Computed values

compound & symmetry & method & result \\
\hline
orthorhombic NbSnTi$_2$ & Cmcm & HSE06 & conventional cell volume (Z = 4) 284.7 Å³ \\
SnTe5 & Cmcm & rev-vdW-DF2 & unit cell volume 812.7 Å³; number of atoms in the cell 24 \\
orthorhombic Br$_5$LiNa$_2$Zn & Cmc2$_1$ & r2SCAN+rVV10 & unit cell volume 909.0 Å³; number of atoms in the cell 36; volume per atom 25.25 Å³ \\
cubic AcCsTe$_2$ & Fm$\bar{3}$m & r2SCAN+rVV10 & unit cell volume (Z = 4) 590.6 Å³ \\
orthorhombic P$_{13}$Se$_{11}$Zr$_{12}$ & Pmm2 & r2SCAN & conventional cell volume 721.8 Å³; number of formula units Z 1 \\
orthorhombic BrCl$_2$Cs$_2$I$_3$Pb$_2$ & Amm2 & r2SCAN+SOC & unit cell volume 856.0 Å³; number of atoms in the cell 20 \\
YZrBi & P4/nmm & PBE & volume of the unit cell (6 atoms) 160.9 Å³ \\
tetragonal AlAs$_4$In$_4$P & I$\bar{4}$m2 & PET-OMAD-S (machine-learned potential) & unit-cell volume (20 atoms) 530.2 Å³ \\
monoclinic C$_3$H$_6$ClN$_3$ & P2$_1$/c & r2SCAN+rVV10 & volume of the conventional unit cell 530.9 Å³; number of formula units Z 4 \\
monoclinic Ag$_6$O$_7$Si$_2$ & P2/c & SevenNet-0 (machine-learned potential) & unit cell volume 423.9 Å³; number of formula units Z 2 \\
orthorhombic Ge$_3$SiTa$_2$ & Amm2 & HSE06 & cell volume 187.6 Å³; number of formula units Z 2; volume per atom 15.64 Å³ \\
C8H20Cu2I2N4S4 & P-1 & HSE06+D3 & volume of the conventional unit cell (40 atoms) 498.0 Å³ \\
monoclinic Li$_2$MnNiO$_4$ & P2 & r2SCAN+U & unit cell volume 135.7 Å³; number of atoms in the cell 16 \\
tetragonal Ga$_3$Ti & P4/mmm & MACE-MPA-0 (machine-learned potential) & unit-cell volume 69.03 Å³; number of atoms in the cell 4 \\
CdSnAsP & I212121 & MS-PBEl & unit-cell volume (Z = 4) 436.6 Å³ \\
cubic La$_6$Mn$_4$Pd$_{13}$ & Im$\bar{3}$m & PBE & unit-cell volume (46 atoms) 947.1 Å³ \\